Calculated properties

[r2SCAN + SOC] monoclinic Zn3Sb2 (trizinc diantimonide) in C2/m (remark: The undoped crystal's own electrons and holes change the coefficient by 10 μV/K or more up to 10²⁰ per cm³ at 300 K, up to 10²⁰ at 600 K and up to 10²⁰ at 900 K, and the second set's often at heavier doping and lower temperature too. Those values, of which some even have their sign reversed, hang on the overlap, and on giving electrons and holes the same relaxation time. r2SCAN can close a real gap. HSE06 gives these bands no gap): electrical conductivity per relaxation time σ/τ of the undoped material at 300 K = 8.8 ×10¹⁸ per Ω m s, electrical conductivity per relaxation time σ/τ of the undoped material at 600 K = 12 ×10¹⁸ per Ω m s, electrical conductivity per relaxation time σ/τ of the undoped material at 900 K = 14 ×10¹⁸ per Ω m s
[r2SCAN + SOC] monoclinic Hg2ZnTe3 in Cc (remark: The undoped crystal's own electrons and holes change the coefficient by 10 μV/K or more up to 10¹⁹ per cm³ at 300 K, up to 10¹⁹ at 600 K and up to 10²⁰ at 900 K, and the second set's often at heavier doping and lower temperature too. Those values, of which some even have their sign reversed, hang on the gap, and on giving electrons and holes the same relaxation time. r2SCAN usually makes a gap too narrow. HSE06 gives these bands a gap of 0.38 eV): electrical conductivity per relaxation time σ/τ of the undoped material at 300 K = 0.34 ×10¹⁸ per Ω m s, electrical conductivity per relaxation time σ/τ of the undoped material at 600 K = 0.90 ×10¹⁸ per Ω m s, electrical conductivity per relaxation time σ/τ of the undoped material at 900 K = 1.7 ×10¹⁸ per Ω m s
[HSE06 + SOC] rhombohedral BTe in R-3m: intrinsic a-axis conductivity normalised by the relaxation time τ at 900 K = 0.00012 ×10¹⁸ per Ω m s, undoped electrical conductivity over relaxation time along the c axis at 900 K = 4.1e-05 ×10¹⁸ per Ω m s
[r2SCAN + SOC] trigonal TlAs2O6 in P-31m: intrinsic a-axis conductivity normalised by the relaxation time τ at 900 K = 0.00084 ×10¹⁸ per Ω m s, undoped electrical conductivity over relaxation time along the c axis at 900 K = 0.0010 ×10¹⁸ per Ω m s
[HSE06 + SOC] Bi2MgSe4 in R-3m: intrinsic a-axis conductivity normalised by the relaxation time τ at 300 K = 4.2e-05 ×10¹⁸ per Ω m s, intrinsic a-axis conductivity normalised by the relaxation time τ at 600 K = 0.018 ×10¹⁸ per Ω m s, intrinsic a-axis conductivity normalised by the relaxation time τ at 900 K = 0.17 ×10¹⁸ per Ω m s, undoped electrical conductivity over relaxation time along the c axis at 300 K = 2.2e-05 ×10¹⁸ per Ω m s, undoped electrical conductivity over relaxation time along the c axis at 600 K = 0.0079 ×10¹⁸ per Ω m s, undoped electrical conductivity over relaxation time along the c axis at 900 K = 0.064 ×10¹⁸ per Ω m s
[HSE06 + SOC] orthorhombic Sb2Se3 (antimony selenide) in Fdd2: electrical conductivity per relaxation time σ/τ of the undoped material at 300 K = 0.00075 ×10¹⁸ per Ω m s, electrical conductivity per relaxation time σ/τ of the undoped material at 600 K = 0.10 ×10¹⁸ per Ω m s, electrical conductivity per relaxation time σ/τ of the undoped material at 900 K = 0.77 ×10¹⁸ per Ω m s
[HSE06 + SOC] tetragonal Sr8P5F in I-4: electrical conductivity per relaxation time σ/τ of the undoped material at 900 K = 0.00015 ×10¹⁸ per Ω m s
[HSE06 + SOC] monoclinic Hg2Ge2AsP3 in C2: electrical conductivity per relaxation time σ/τ of the undoped material at 300 K = 5e-05 ×10¹⁸ per Ω m s, electrical conductivity per relaxation time σ/τ of the undoped material at 600 K = 0.019 ×10¹⁸ per Ω m s, electrical conductivity per relaxation time σ/τ of the undoped material at 900 K = 0.18 ×10¹⁸ per Ω m s
[HSE06 + SOC] trigonal SrAg2Te2 in P-3m1: electrical conductivity per relaxation time σ/τ of the undoped material at 900 K = 0.00025 ×10¹⁸ per Ω m s
[r2SCAN + SOC] orthorhombic ordered In1.5Ga0.5O3 in Cmc21 (remark: The undoped crystal's own electrons and holes change the coefficient by 10 μV/K or more up to 10¹⁸ per cm³ at 900 K, and the second set's often at heavier doping and lower temperature too. Those values hang on the gap, and on giving electrons and holes the same relaxation time. r2SCAN usually makes a gap too narrow. HSE06 gives these bands a gap of 2.24 eV): intrinsic a-axis conductivity normalised by the relaxation time τ at 900 K = 0.0030 ×10¹⁸ per Ω m s, undoped electrical conductivity over relaxation time along the b axis at 900 K = 0.0028 ×10¹⁸ per Ω m s, undoped electrical conductivity over relaxation time along the c axis at 900 K = 0.0037 ×10¹⁸ per Ω m s
[r2SCAN + SOC] PtSe2 in R-3m (remark: The undoped crystal's own electrons and holes change the coefficient by 10 μV/K or more up to 10¹⁹ per cm³ at 600 K and up to 10²⁰ at 900 K, and the second set's often at heavier doping and lower temperature too. Those values, of which some even have their sign reversed, hang on the gap, and on giving electrons and holes the same relaxation time. r2SCAN usually makes a gap too narrow. HSE06 gives these bands a gap of 0.76 eV): intrinsic a-axis conductivity normalised by the relaxation time τ at 300 K = 0.00077 ×10¹⁸ per Ω m s, intrinsic a-axis conductivity normalised by the relaxation time τ at 600 K = 0.20 ×10¹⁸ per Ω m s, intrinsic a-axis conductivity normalised by the relaxation time τ at 900 K = 1.7 ×10¹⁸ per Ω m s, undoped electrical conductivity over relaxation time along the c axis at 300 K = 0.00097 ×10¹⁸ per Ω m s, undoped electrical conductivity over relaxation time along the c axis at 600 K = 0.21 ×10¹⁸ per Ω m s, undoped electrical conductivity over relaxation time along the c axis at 900 K = 1.6 ×10¹⁸ per Ω m s
[r2SCAN + SOC] tetragonal ordered PtCd0.5Zn0.5 in P4/mmm (remark: The undoped crystal's own electrons and holes change the coefficient by 10 μV/K or more up to 10²¹ per cm³ at 300 K, up to 10²¹ at 600 K and up to 10²¹ at 900 K, and the second set's often at heavier doping and lower temperature too. Those values hang on the overlap, and on giving electrons and holes the same relaxation time): electrical conductivity per relaxation time σ/τ of the undoped material at 300 K = 950 ×10¹⁸ per Ω m s, electrical conductivity per relaxation time σ/τ of the undoped material at 600 K = 950 ×10¹⁸ per Ω m s, electrical conductivity per relaxation time σ/τ of the undoped material at 900 K = 950 ×10¹⁸ per Ω m s
[HSE06 + SOC] tetragonal BaSe3 (barium triselenide) in P-421m: electrical conductivity per relaxation time σ/τ of the undoped material at 900 K = 0.00010 ×10¹⁸ per Ω m s
[HSE06 + SOC] monoclinic Y2Cl3 (yttrium sesquichloride) in C2/m: electrical conductivity per relaxation time σ/τ of the undoped material in its most conductive direction at 600 K = 0.00017 ×10¹⁸ per Ω m s, electrical conductivity per relaxation time σ/τ of the undoped material in its most conductive direction at 900 K = 0.014 ×10¹⁸ per Ω m s
[r2SCAN + SOC] monoclinic Ag2HgGeTeS3 in Cm (remark: The undoped crystal's own electrons and holes change the coefficient by 10 μV/K or more up to 10¹⁸ per cm³ at 300 K, up to 10¹⁹ at 600 K and up to 10²⁰ at 900 K, and the second set's often at heavier doping and lower temperature too. Those values, of which some even have their sign reversed, hang on the gap, and on giving electrons and holes the same relaxation time. r2SCAN usually makes a gap too narrow. HSE06 gives these bands a gap of 0.80 eV): electrical conductivity per relaxation time σ/τ of the undoped material at 300 K = 0.011 ×10¹⁸ per Ω m s, electrical conductivity per relaxation time σ/τ of the undoped material at 600 K = 0.38 ×10¹⁸ per Ω m s, electrical conductivity per relaxation time σ/τ of the undoped material at 900 K = 1.4 ×10¹⁸ per Ω m s
[r2SCAN + SOC] monoclinic Ba2Mg2As3 in C2/m (remark: The undoped crystal's own electrons and holes change the coefficient by 10 μV/K or more up to 10¹⁸ per cm³ at 600 K and up to 10¹⁹ at 900 K, and the second set's often at heavier doping and lower temperature too. Those values hang on the gap, and on giving electrons and holes the same relaxation time. r2SCAN usually makes a gap too narrow): electrical conductivity per relaxation time σ/τ of the undoped material in its most conductive direction at 300 K = 7.1e-05 ×10¹⁸ per Ω m s, electrical conductivity per relaxation time σ/τ of the undoped material in its most conductive direction at 600 K = 0.054 ×10¹⁸ per Ω m s, electrical conductivity per relaxation time σ/τ of the undoped material in its most conductive direction at 900 K = 0.56 ×10¹⁸ per Ω m s, undoped σ/τ along the second-best conducting axis at 300 K = 3.1e-05 ×10¹⁸ per Ω m s, undoped σ/τ along the second-best conducting axis at 600 K = 0.021 ×10¹⁸ per Ω m s, undoped σ/τ along the second-best conducting axis at 900 K = 0.19 ×10¹⁸ per Ω m s
[r2SCAN + SOC] alpha-lead dioxide in Pbcn (remark: The undoped crystal's own electrons and holes change the coefficient by 10 μV/K or more up to 10²¹ per cm³ at 300 K, up to 10²¹ at 600 K and up to 10²¹ at 900 K, and the second set's often at heavier doping and lower temperature too. Those values, of which some even have their sign reversed, hang on the overlap, and on giving electrons and holes the same relaxation time. r2SCAN can close a real gap): intrinsic a-axis conductivity normalised by the relaxation time τ at 300 K = 3.4 ×10¹⁸ per Ω m s, intrinsic a-axis conductivity normalised by the relaxation time τ at 600 K = 8.5 ×10¹⁸ per Ω m s, intrinsic a-axis conductivity normalised by the relaxation time τ at 900 K = 14 ×10¹⁸ per Ω m s, undoped electrical conductivity over relaxation time along the b axis at 300 K = 3.3 ×10¹⁸ per Ω m s, undoped electrical conductivity over relaxation time along the b axis at 600 K = 7.9 ×10¹⁸ per Ω m s, undoped electrical conductivity over relaxation time along the b axis at 900 K = 13 ×10¹⁸ per Ω m s
[r2SCAN + SOC] orthorhombic Ga5As2PS3 in Pmm2: intrinsic a-axis conductivity normalised by the relaxation time τ at 900 K = 0.00056 ×10¹⁸ per Ω m s, undoped electrical conductivity over relaxation time along the b axis at 900 K = 0.00016 ×10¹⁸ per Ω m s, undoped electrical conductivity over relaxation time along the c axis at 900 K = 0.00022 ×10¹⁸ per Ω m s
[HSE06 + SOC] monoclinic Li2NbO3 in C2/m: electrical conductivity per relaxation time σ/τ of the undoped material at 900 K = 0.00041 ×10¹⁸ per Ω m s
[r2SCAN + SOC] orthorhombic BiInS3 in Pnma: intrinsic a-axis conductivity normalised by the relaxation time τ at 900 K = 0.00089 ×10¹⁸ per Ω m s, undoped electrical conductivity over relaxation time along the b axis at 900 K = 0.0024 ×10¹⁸ per Ω m s, undoped electrical conductivity over relaxation time along the c axis at 900 K = 0.0011 ×10¹⁸ per Ω m s
[HSE06 + SOC] trigonal InSiTe3 in P-31m: electrical conductivity per relaxation time σ/τ of the undoped material at 600 K = 0.0023 ×10¹⁸ per Ω m s, electrical conductivity per relaxation time σ/τ of the undoped material at 900 K = 0.064 ×10¹⁸ per Ω m s
[r2SCAN + SOC] trigonal LuCuS2 in P3m1: electrical conductivity per relaxation time σ/τ of the undoped material at 900 K = 0.00069 ×10¹⁸ per Ω m s
[HSE06 + SOC] monoclinic NbO2 (niobium dioxide) in C2/m: undoped electrical conductivity over relaxation time along the third principal axis at 300 K = 0.0026 ×10¹⁸ per Ω m s, undoped electrical conductivity over relaxation time along the third principal axis at 600 K = 0.15 ×10¹⁸ per Ω m s, undoped electrical conductivity over relaxation time along the third principal axis at 900 K = 0.67 ×10¹⁸ per Ω m s
[r2SCAN + SOC] Ge2TeS in P21/m (remark: The undoped crystal's own electrons and holes change the coefficient by 10 μV/K or more up to 10¹⁸ per cm³ at 600 K and up to 10¹⁹ at 900 K, and the second set's often at heavier doping and lower temperature too. Those values hang on the gap, and on giving electrons and holes the same relaxation time. r2SCAN usually makes a gap too narrow. HSE06 gives these bands a gap of 0.83 eV): electrical conductivity per relaxation time σ/τ of the undoped material in its most conductive direction at 300 K = 5.7e-05 ×10¹⁸ per Ω m s, electrical conductivity per relaxation time σ/τ of the undoped material in its most conductive direction at 600 K = 0.056 ×10¹⁸ per Ω m s, electrical conductivity per relaxation time σ/τ of the undoped material in its most conductive direction at 900 K = 0.88 ×10¹⁸ per Ω m s, undoped σ/τ along the second-best conducting axis at 300 K = 2.3e-05 ×10¹⁸ per Ω m s, undoped σ/τ along the second-best conducting axis at 600 K = 0.018 ×10¹⁸ per Ω m s, undoped σ/τ along the second-best conducting axis at 900 K = 0.25 ×10¹⁸ per Ω m s
[HSE06 + SOC] tetragonal Sr2Ca2BiSbO in I4mm: electrical conductivity per relaxation time σ/τ of the undoped material at 600 K = 0.00052 ×10¹⁸ per Ω m s, electrical conductivity per relaxation time σ/τ of the undoped material at 900 K = 0.017 ×10¹⁸ per Ω m s
[r2SCAN + SOC] AgInZrS4 in Imma (remark: The undoped crystal's own electrons and holes change the coefficient by 10 μV/K or more up to 10¹⁸ per cm³ at 900 K, and the second set's often at heavier doping and lower temperature too. Those values hang on the gap, and on giving electrons and holes the same relaxation time. r2SCAN usually makes a gap too narrow. HSE06 gives these bands a gap of 1.45 eV): intrinsic a-axis conductivity normalised by the relaxation time τ at 600 K = 0.00084 ×10¹⁸ per Ω m s, intrinsic a-axis conductivity normalised by the relaxation time τ at 900 K = 0.031 ×10¹⁸ per Ω m s, undoped electrical conductivity over relaxation time along the b axis at 600 K = 0.0010 ×10¹⁸ per Ω m s, undoped electrical conductivity over relaxation time along the b axis at 900 K = 0.036 ×10¹⁸ per Ω m s, undoped electrical conductivity over relaxation time along the c axis at 600 K = 0.00077 ×10¹⁸ per Ω m s, undoped electrical conductivity over relaxation time along the c axis at 900 K = 0.028 ×10¹⁸ per Ω m s
[r2SCAN + SOC] tetragonal YB2C2 in P4/mbm (remark: The undoped crystal's own electrons and holes change the coefficient by 10 μV/K or more up to 10²¹ per cm³ at 300 K, up to 10²¹ at 600 K and up to 10²¹ at 900 K, and the second set's often at heavier doping and lower temperature too. Those values, of which some even have their sign reversed, hang on the overlap, and on giving electrons and holes the same relaxation time. r2SCAN can close a real gap. HSE06 gives these bands no gap): intrinsic a-axis conductivity normalised by the relaxation time τ at 300 K = 560 ×10¹⁸ per Ω m s, intrinsic a-axis conductivity normalised by the relaxation time τ at 600 K = 560 ×10¹⁸ per Ω m s, intrinsic a-axis conductivity normalised by the relaxation time τ at 900 K = 550 ×10¹⁸ per Ω m s, undoped electrical conductivity over relaxation time along the c axis at 300 K = 560 ×10¹⁸ per Ω m s, undoped electrical conductivity over relaxation time along the c axis at 600 K = 550 ×10¹⁸ per Ω m s, undoped electrical conductivity over relaxation time along the c axis at 900 K = 540 ×10¹⁸ per Ω m s
[HSE06 + SOC] hexagonal CaZnGe in P63/mmc: intrinsic a-axis conductivity normalised by the relaxation time τ at 300 K = 14 ×10¹⁸ per Ω m s, intrinsic a-axis conductivity normalised by the relaxation time τ at 600 K = 20 ×10¹⁸ per Ω m s, intrinsic a-axis conductivity normalised by the relaxation time τ at 900 K = 29 ×10¹⁸ per Ω m s, undoped electrical conductivity over relaxation time along the c axis at 300 K = 9.1 ×10¹⁸ per Ω m s, undoped electrical conductivity over relaxation time along the c axis at 600 K = 12 ×10¹⁸ per Ω m s, undoped electrical conductivity over relaxation time along the c axis at 900 K = 16 ×10¹⁸ per Ω m s
[HSE06 + SOC] rhombohedral ScIr3Si7 in R-3c: intrinsic a-axis conductivity normalised by the relaxation time τ at 300 K = 3.2 ×10¹⁸ per Ω m s, intrinsic a-axis conductivity normalised by the relaxation time τ at 600 K = 5.5 ×10¹⁸ per Ω m s, intrinsic a-axis conductivity normalised by the relaxation time τ at 900 K = 8.4 ×10¹⁸ per Ω m s, undoped electrical conductivity over relaxation time along the c axis at 300 K = 2.9 ×10¹⁸ per Ω m s, undoped electrical conductivity over relaxation time along the c axis at 600 K = 4.7 ×10¹⁸ per Ω m s, undoped electrical conductivity over relaxation time along the c axis at 900 K = 6.7 ×10¹⁸ per Ω m s
[HSE06 + SOC] hexagonal SrInAsO in P63mc: intrinsic a-axis conductivity normalised by the relaxation time τ at 900 K = 0.00020 ×10¹⁸ per Ω m s, undoped electrical conductivity over relaxation time along the c axis at 900 K = 5.7e-05 ×10¹⁸ per Ω m s
[r2SCAN + SOC] orthorhombic Ga2Te2S in Imm2: intrinsic a-axis conductivity normalised by the relaxation time τ at 900 K = 0.00042 ×10¹⁸ per Ω m s, undoped electrical conductivity over relaxation time along the b axis at 900 K = 0.00058 ×10¹⁸ per Ω m s, undoped electrical conductivity over relaxation time along the c axis at 900 K = 0.00020 ×10¹⁸ per Ω m s
[r2SCAN + SOC] Bi4SiSe7 in P-3m1 (remark: The undoped crystal's own electrons and holes change the coefficient by 10 μV/K or more up to 10¹⁹ per cm³ at 300 K, up to 10²⁰ at 600 K and up to 10²¹ at 900 K, and the second set's often at heavier doping and lower temperature too. Those values, of which some even have their sign reversed, hang on the gap, and on giving electrons and holes the same relaxation time. r2SCAN usually makes a gap too narrow. HSE06 gives these bands a gap of 0.22 eV): intrinsic a-axis conductivity normalised by the relaxation time τ at 300 K = 0.27 ×10¹⁸ per Ω m s, intrinsic a-axis conductivity normalised by the relaxation time τ at 600 K = 2.1 ×10¹⁸ per Ω m s, intrinsic a-axis conductivity normalised by the relaxation time τ at 900 K = 4.9 ×10¹⁸ per Ω m s